Simulation summary

Compound; Symmetry; Case; Method; Remark; Result
ZnHg3CdSe5; Imm2; pressure: 8 GPa; DFT (r2SCAN); -; lowest optical phonon at the zone centre (negative if imaginary) -29.18 cm⁻¹
Ga2Sr3S6; C2/c; -; hybrid DFT (HSE06); -; theoretical band gap 4.0 eV
AlGa2AgLa; I-4m2; -; PET-OMat-S (machine-learned potential); without LO-TO splitting; top optical phonon 248 cm-1
ZnLi2Si; F-43m; -; HLE16; -; mean electron mass 0.40 m_e